Computed values

Crystal	Symmetry	Method	Result
YMgSn	P-62m	r²SCAN	magnetic moment on the yttrium atom 0.28 μ_B; magnetic moment on the magnesium atom 0.07 μ_B
O<sub>4</sub>SiV<sub>2</sub>	Pnma, orthorhombic	r2SCAN+U	modulus of elasticity in shear 68.9 GPa; elastic modulus (E) 178 GPa; negative ratio of transverse to axial strain 0.29; mass per unit volume 4.16 g/cm³; bulk modulus −V(∂P/∂V) 140 GPa; universal anisotropy index A^U 0.33
AuCu<sub>4</sub>Y<sub>5</sub>	P4/mmm, tetragonal	r²SCAN	modulus of elasticity in shear 36.9 GPa; elastic modulus (E) 95.6 GPa; negative ratio of transverse to axial strain 0.30; mass per unit volume 6.99 g/cm³; bulk modulus −V(∂P/∂V) 78.0 GPa; universal anisotropy index A^U 0.01
B<sub>2</sub>CdO<sub>6</sub>Yb<sub>2</sub>	C2/m, monoclinic	r²SCAN	reflectivity for light of wavelength 450 nm 11 %; reflectivity for light of wavelength 550 nm 8 %; reflectivity for light of wavelength 633 nm 8 %; reflectivity for light of wavelength 650 nm 8 %